First-principles data

When Al5Ag3La2 (P-4m2, tetragonal) is calculated with r2SCAN, the interband contribution to ε2 at 3 eV is 11 and the interband contribution to ε2 at 5 eV is 5.9.

When C11H8Cl2N2O2 (P-1) is calculated with r2SCAN+rVV10 shifted to the HSE06 gap, the refractive index at 589 nm in a direction 33° from the a axis is 1.63, the principal refractive index at 589 nm (27° from b) is 1.85 and the refractive index n for 589 nm light polarised at 25° to the c axis is 1.97.

We ran r2SCAN on NbEuPrSrO6 (P-1, triclinic) and found that its volume is 15 Å^3/atom.

When the Ti_Nb^{0} defect in Nb2Ti2SrO6 (P4/mmm, tetragonal) (44-atom cell) is calculated with r2SCAN, the average outward relaxation of the first-neighbor shell around the defect is -0.052 Å and the displacement d_max of the most displaced host atom is 0.073 Å.

We ran r2SCAN on In3La8 (C2/m, monoclinic) (remark: metallic, and in good metals electrons carry most of the heat) and found that its bulk/shear modulus ratio is 1.78, its compressional wave velocity is 3.02 km/s, its shear wave velocity is 1.71 km/s, its average acoustic velocity is 1.90 km/s, its Debye temperature (ΘD) is 177 K and its minimum phonon thermal conductivity is 0.35 W m⁻¹ K⁻¹.

When PtRb8Te3 (Pm-3m, cubic) is calculated with HSE06+D3, the computed E_gap is 3.0 eV.

We ran r2SCAN+rVV10 on CsRbSiTe2S (C2/m) and found that its centroid of the occupied Te 5s PDOS (E_VBM = 0) is -9.84 eV, its Te 5p orbital occupancy per atom is 4.8, its centroid of the occupied Te 5p PDOS (E_VBM = 0) is -1.03 eV, its S 3p orbital occupancy per atom is 4.7 and its centroid of the occupied S 3p PDOS (E_VBM = 0) is -3.26 eV.

When amorphous Ta58La42 oxide is calculated with r2SCAN+rVV10 (remark: a learned potential made the glass), the electronic contribution to the dielectric constant is 4.22 and the εs is 21.9.

When Ta2NiMg2O8 (C2/c, monoclinic) is calculated with r2SCAN+U, the principal EFG component Vzz at the Mg site is 1.60 ×10²¹ V/m², the EFG asymmetry parameter η at the Mg site is 0.66, the absolute value of eQV_zz/h at the magnesium nucleus is 7.70 MHz, the highest nuclear quadrupole resonance frequency of magnesium is 2.15 MHz, the principal EFG component Vzz at the Ni site is -2.24 ×10²¹ V/m² and the EFG asymmetry parameter η at the Ni site is 0.04.

We ran r2SCAN+rVV10 on a tetragonal AlGaAs2(112) [zincblende (110)]/orthorhombic AlGaN2(100) [wurtzite (11-20)] stack and found that its work of separation (WoS) is 1.34 J m⁻², its smallest cross-interface atomic separation is 1.88 Å and its interface dipole is 0.105 eV.

We ran r2SCAN on ZnRb2Si2O6 (C2221, orthorhombic) and found that its principal EFG component Vzz at the Rb site is 5.55 ×10²¹ V/m², its EFG asymmetry parameter η at the Rb site is 0.59, its absolute value of eQV_zz/h at the rubidium nucleus is 17.9 MHz, its highest nuclear quadrupole resonance frequency of rubidium is 9.46 MHz, its principal EFG component Vzz at the Zn site is 2.93 ×10²¹ V/m² and its EFG asymmetry parameter η at the Zn site is 0.55.

We ran r2SCAN+rVV10 with HSE06 band edges on hexagonal MoS2(0001) deposited on rhombohedral ZnPdF6(01-12) and found that its barrier height for holes going from MoS2 to ZnPdF6 is 3.28 eV and its barrier height for electrons going from ZnPdF6 to MoS2 is 0.83 eV.

When Ac2BaK3O6 (C2/m, monoclinic) is calculated with r2SCAN, the N(EF) with SOC is 0.53 per eV per atom.

When Bi4Se3Te3 (R3m) is calculated with HSE06+D3, the computed minimum direct energy gap is 0.654 eV.

When Ta2MnS6 (C2/m, monoclinic) is calculated with LDA (remark: doubtful: it includes the strain energy of another functional's geometry), the formation enthalpy is -1.0 eV/atom.

When RbH2TeCl8 (P-1, triclinic) is calculated with r2SCAN+rVV10, the D(EF) is 0.31 per eV per atom.

We ran r2SCAN+rVV10 on Y4Sb3P (Cmmm) and found that its computed E_gap is 0.0 eV.

We ran r2SCAN on the random-alloy phase of CaRh0.25Zr0.75O3 (Pnma, orthorhombic) and found that its volume is 12 Å^3/atom.

When RuFeYGe2 (I-4m2, tetragonal) is calculated with r2SCAN, the shortest Fe–Ge bond length is 2.45 Å, the shortest Ru–Ge bond length is 2.45 Å and the shortest Y–Ge bond length is 3.09 Å.

We ran r2SCAN on In3Y9N2 (P-3m1, trigonal) and found that its rms atomic displacement of yttrium per Cartesian direction at 0 K is 0.041 Å, its rms atomic displacement of indium per Cartesian direction at 0 K is 0.040 Å and its rms atomic displacement of nitrogen per Cartesian direction at 0 K is 0.059 Å.

When BiNiO5As (P-1, triclinic) (at 300 K) is calculated with r2SCAN+U, the phonon frequency below which 50% of the heat is carried for a grain size of 100 nm is 53 cm⁻¹ and the phonon frequency below which 90% of the heat is carried for a grain size of 100 nm is 182 cm⁻¹.

We ran r2SCAN+U on orthorhombic Gd-123 and found that its magnetization M is 0.0 μ_B/atom.

We ran r2SCAN+U on PuCoPbO6 (P-31c, trigonal) and found that its convex hull distance ΔE_hull is 89 meV/atom, its ρ_calc is 8.04 g/cm³ and its formation energy E_f calculated with spin–orbit coupling (SOC) is -1.863 eV/atom.

We ran r2SCAN on SbOF3 (P212121, orthorhombic) and found that its elastic stiffness C11 is 64.6 GPa, its elastic stiffness C12 is 29.5 GPa, its elastic stiffness C13 is 28.2 GPa, its elastic stiffness C22 is 77.0 GPa, its elastic stiffness C23 is 37.0 GPa and its elastic stiffness C33 is 97.3 GPa.